r2SCAN with HSE06 band edges gives an Al-on-N antisite defect (AlN) in orthorhombic AlScN2 (Pmc21) (site 2a at 0 0.18 0.56) (remark: further charges may be stable) a (0/1−) thermodynamic transition level above the valence band edge of 3.18 eV, a (0/1−) thermodynamic transition level below the conduction band edge of 1.05 eV, a (1−/2−) thermodynamic transition level above the valence band edge of 3.59 eV and a (1−/2−) thermodynamic transition level below the conduction band edge of 0.64 eV.
r2SCAN with HSE06 band edges predicts that a H interstitial defect (H(i)) in cubic Zn3MgSe4 (P-43m) has a (1+/1−) thermodynamic transition level above the valence band edge of 1.73 eV and a (1+/1−) thermodynamic transition level below the conduction band edge of 0.90 eV.
DD-RSH-CAM predicts that a Ge-on-Al antisite defect (GeAl) in monoclinic Al4GeO8 (C2/m) (site 4i at 0.24 0 0.64) has a (1+/1−) thermodynamic transition level above the valence band edge of 6.57 eV and a (1+/1−) thermodynamic transition level below the conduction band edge of 1.57 eV.
HSE06 predicts that a Se-on-As antisite defect (SeAs) in rhombohedral InHgAsSe (R3m) has a (1+/0) thermodynamic transition level above the valence band edge of 0.20 eV and a (1+/0) thermodynamic transition level below the conduction band edge of 0.00 eV.
r2SCAN with HSE06 band edges predicts that F on O's site in ilmenite-type LiNbO3 (R-3) has a (1+/0) thermodynamic transition level above the valence band edge of 4.07 eV.
HSE06 gives a F vacancy (VF) in cubic AlF3 (aluminum trifluoride) (Pm-3m) (remark: The perfect crystal gains by a distortion that a defect or a carrier set off in another calculation, so it is probably unstable at 0 K, and these numbers are for the undistorted form) a (1+/0) thermodynamic transition level above the valence band edge of 7.07 eV, a (1+/0) thermodynamic transition level below the conduction band edge of 3.04 eV, a (0/1−) thermodynamic transition level above the valence band edge of 7.56 eV and a (0/1−) thermodynamic transition level below the conduction band edge of 2.56 eV.
r2SCAN with HSE06 band edges gives a H interstitial defect (H(i)) in monoclinic In8Ba8O19 (Cm) a (1+/1−) thermodynamic transition level above the valence band edge of 1.82 eV.
r2SCAN predicts that Cl on O's site in amorphous Y2O3 (mean over sites) (remark: the same calculation in HSE06 failed its lab check; a learned potential made the glass) has a (1+/0) thermodynamic transition level above the valence band edge of 3.77 eV, a (0/1−) thermodynamic transition level above the valence band edge of 3.84 eV and a (1+/1−) thermodynamic transition level above the valence band edge of 3.80 eV.
HSE06 gives a S-on-Cd antisite defect (SCd) in tetragonal BeCd3S4 (I-42m) (site 2a at 0 0 0) a (1+/0) thermodynamic transition level above the valence band edge of 0.64 eV, a (1+/0) thermodynamic transition level below the conduction band edge of 2.06 eV, a (0/1−) thermodynamic transition level above the valence band edge of 1.90 eV, a (0/1−) thermodynamic transition level below the conduction band edge of 0.80 eV, a (1−/2−) thermodynamic transition level above the valence band edge of 2.04 eV and a (1−/2−) thermodynamic transition level below the conduction band edge of 0.67 eV.
HSE06 predicts that the Ga–Sc complex (Ga(i)–Sc(Ga)) in wurtzite gallium(III) nitride (P63mc) (remark: Sc_Ga–Ga_i(+3) has rearranged away from the named sites; Sc_Ga–Ga_i(+1) has rearranged away from the named sites) has a (3+/1+) thermodynamic transition level above the valence band edge of 2.50 eV and a (3+/1+) thermodynamic transition level below the conduction band edge of 0.69 eV.
DD-RSH-CAM gives interstitial As in wurtzite AlN (P63mc) a (0/1−) thermodynamic transition level above the valence band edge of 4.00 eV, a (0/1−) thermodynamic transition level below the conduction band edge of 2.47 eV, a (1−/3−) thermodynamic transition level above the valence band edge of 6.35 eV and a (1−/3−) thermodynamic transition level below the conduction band edge of 0.12 eV.
HSE06 predicts that a N dopant on an O site (NO) in cubic scandium(III) oxide (Ia-3) has a (4+/2+) thermodynamic transition level above the valence band edge of 1.30 eV, a (4+/2+) thermodynamic transition level below the conduction band edge of 4.39 eV, a (2+/0) thermodynamic transition level above the valence band edge of 1.87 eV, a (2+/0) thermodynamic transition level below the conduction band edge of 3.83 eV, a (0/1−) thermodynamic transition level above the valence band edge of 2.19 eV and a (0/1−) thermodynamic transition level below the conduction band edge of 3.51 eV.